Simulation summary

We ran r²SCAN on tetragonal HfCu₂ [I4/mmm] and found that its conventional cell volume (6 atoms) is 88.69 Å³.
When K2TeSOF4 [Cm] is calculated with GGA-PBEsol, the conventional cell volume (Z = 2) is 367.9 Å³.
When tetragonal Cu₂BeSnTe₄ [I4̄] is calculated with r2SCAN+rVV10, the conventional cell volume is 426.4 Å³, the number of atoms in the cell is 16 and the volume per atom is 26.65 Å³.
When hexagonal ordered GaTe₀.₅Se₀.₅ [P6̄m2] is calculated with MACE-MPA-0+D3(BJ) (machine-learned potential), the conventional cell volume is 215.5 Å³ and the number of atoms in the cell is 8.